| crystal | symmetry | case | theory | remark | result |
|---|---|---|---|---|---|
| KAl₂NbO₆ | C2/c | - | HSE06 | - | calculated widest band gap in the vicinity of the Fermi level 5.736 eV; calculated energy gap between occupied and unoccupied states 5.736 eV |
| ScSb₅Se₃Te₆ | P1 | neutral antisite scandium on the antimony sublattice (site 2 of 5), calculated in a cell of 30 atoms | HSE06+D3(BJ) | - | calculated widest band gap in the vicinity of the Fermi level 1.103 eV; calculated energy gap between occupied and unoccupied states 1.103 eV |
| KAcSeTe | R3m | chlorine replacing selenium, substituted fraction x = 1/7 | HSE06+SOC | - | calculated widest band gap in the vicinity of the Fermi level 2.184 eV; net spin magnetisation per cell 0.929 μ_B; maximum spin magnetic moment on a single atom 0.055 μ_B; maximum absolute m_orb over all atomic sites 0.046 μ_B |
| Ag₄CdGe₂S₇ | Cc | selenium replacing sulfur (site 2 of 7), substituted fraction x = 1/14 | PBEsol+D3(BJ) | - | calculated widest band gap in the vicinity of the Fermi level 0.563 eV; calculated energy gap between occupied and unoccupied states 0.563 eV |
| ZrGe₂O₆ | C2/c | - | HSE06 | - | calculated widest band gap in the vicinity of the Fermi level 6.092 eV; calculated energy gap between occupied and unoccupied states 6.092 eV |
| WCl₃Br | C2/m | selenium replacing bromine, substituted fraction x = 1/6 | rVV10 | - | calculated widest band gap in the vicinity of the Fermi level 0.384 eV; calculated energy gap between occupied and unoccupied states 0.000 eV |
| LaAuOS | P2₁ | - | HSE06 | doubtful | calculated widest band gap in the vicinity of the Fermi level 3.071 eV; calculated energy gap between occupied and unoccupied states 3.071 eV |
| BeZn₃Te₄ | I-42m | - | HSE06 | - | calculated widest band gap in the vicinity of the Fermi level 2.684 eV; calculated energy gap between occupied and unoccupied states 2.684 eV |
| ordered Cd₀.₇₅Zn₀.₂₅S₀.₇₅Te₀.₂₅ | P1 | - | HSE06 | - | calculated widest band gap in the vicinity of the Fermi level 1.449 eV; calculated energy gap between occupied and unoccupied states 1.449 eV |
| CsRbAuCl | R3m | barium replacing rubidium, substituted fraction x = 1/7 | MGGAC | - | calculated widest band gap in the vicinity of the Fermi level 2.701 eV; calculated energy gap between occupied and unoccupied states 0.000 eV |
| Li₂CuAsS₄ | I-42m | antimony replacing sulfur, substituted fraction x = 1/20 | PBEsol+U | - | calculated widest band gap in the vicinity of the Fermi level 0.449 eV; calculated energy gap between occupied and unoccupied states 0.449 eV |
| magnesium tetraboride (MgB₄) | Pnma | - | HSE06 | - | calculated widest band gap in the vicinity of the Fermi level 0.702 eV; calculated energy gap between occupied and unoccupied states 0.702 eV |